DFT results

Sn$_2$Cd$_2$As$_3$P in C2, free holes
functional: r2SCAN + SOC
remark: The undoped crystal's own electrons and holes change the coefficient by 10 μV/K or more up to 10¹⁸ per cm³ at 300 K, up to 10¹⁹ at 600 K and up to 10¹⁹ at 900 K, and the second set's often at heavier doping and lower temperature too. Those values, of which some even have their sign reversed, hang on the gap, and on giving electrons and holes the same relaxation time. r2SCAN usually makes a gap too narrow. HSE06 gives these bands a gap of 0.50 eV
highest power factor over relaxation time (with a coefficient of at least 100 microvolt per K, 300 K): 6.8 ×10¹⁰ W/(m K² s)
highest power factor over relaxation time (with a coefficient of at least 100 microvolt per K, 600 K): 30 ×10¹⁰ W/(m K² s)

tetragonal InTlTe$_2$ in I4/mcm
functional: r²SCAN
electronic permittivity by r2SCAN: 11.21

SiSb$_4$Te$_7$ in P$\bar{3}$m1
functional: HSE06
calculated smallest direct gap: 0.526 eV

Ti$_2$KBr$_6$ in C2/m
functional: r2SCAN+U+rVV10 shifted to the HSE06 gap
calculated onset above band gap: 0.00 eV
onset of direct absorption at 10 per μm: 0.86 eV
direct absorption at 589 nm: 0.21 per μm
efficiency of an ideal solar cell 0.5 μm thick by direct absorption: 13.1 %

CaSiB$_2$O$_6$ in R$\bar{3}$, F-for-O substitution (F$_{\mathrm{O}}$), at the chemical potential limit most favorable to the defect
functional: r2SCAN with HSE06 band edges
formation energy with Fermi level at valence band top (charge +1): -2.79 eV
formation energy with Fermi level at valence band top (charge 0): 3.56 eV
formation energy with Fermi level at valence band top (charge -1): 8.51 eV

GaCs$_2$F$_5$ in P4/mmm
functional: r²SCAN
distance to the next valence band: 0.19 eV

FeBr$_3$ in R$\bar{3}$, under 1 GPa pressure
functional: r2SCAN+rVV10
calculated band gap: 1.0 eV

CaNb2O6 in Pbcn
functional: r²SCAN
strongest infrared line: 529 cm-1
strongest infrared line's intensity: 1918 km/mol
total infrared intensity: 10821 km/mol
highest polar longitudinal frequency: 906 cm-1

CuPt$_2$Mo in P4/mmm, (1 1 0) face, thickness t = 7.8 Å
functional: r2SCAN+SOC
work function: 4.9 eV

amorphous In12Ge7Te81
functional: r2SCAN+rVV10
remark: a learned potential made the glass
density: 5.650 g/cm³
Young's modulus: 20.507 GPa
mean coordination: 2.707
mean bond length: 2.810 Å
formation energy: -0.022 eV/atom

MgIn2Te4 in I-42m
functional: HSE06
calculated band gap: 1.5 eV

Cr$_3$Si$_4$O$_{12}$ in P$\bar{1}$
functional: HSE06+D3
bulk modulus in HSE06: 63 GPa
shear modulus in HSE06: 30 GPa
Young's modulus in HSE06: 77 GPa

Co$_4$Sr$_3$RaO$_{12}$ in P1
functional: r2SCAN+U
field gradient Vzz (Ra): 29.4 ×10²¹ V/m²
field gradient's asymmetry (Ra): 0.20

Mg$_2$GeO$_4$ in Imma, Mg antisite on the Ge site (Mg$_{\mathrm{Ge}}$), at the chemical potential limit most favorable to the defect
functional: r2SCAN with HSE06 band edges
formation energy with Fermi level at valence band top (charge 0): 3.90 eV
formation energy with Fermi level at valence band top (charge -1): 4.66 eV
formation energy with Fermi level at valence band top (charge -2): 7.23 eV

Ga$_3$Ni$_4$V in P4/mmm
functional: r²SCAN
resistivity times mean free path along worst axis: 19.0 ×10⁻¹⁶ Ω m²

HgCu$_2$O$_4$ in I4$_1$/amd, (1 0 5) face, outermost layer O, subsurface HgO (out of HgO$_3$), 2 Cu (out of 3 Cu) and HgO$_3$, from the bulk band edges
functional: r²SCAN
surface electron affinity: 5.8 eV